Computed values

Task: estimate the r²SCAN+D3(BJ) result for monoclinic C12H9NOS2 (P21/c) (under an applied pressure of 1 GPa).
Answer: longest center-to-vertex distance in the H coordination polyhedron 1.090 Å and change in cell volume -6.649 %

Q: What does HSE06+D3 give for phenanthrene (C14H10) (under an applied pressure of 2 GPa)?
A: The longest center-to-vertex distance in the H coordination polyhedron is 1.084 Å and the change in cell volume is -11.83 %.

Task: estimate the r²SCAN result for monoclinic H6InGaN2F6 (Cm) ((001) biaxial strain, ε = -2%).
Answer: longest center-to-vertex distance in the H coordination polyhedron 1.026 Å and (001) out-of-plane strain 1.700 %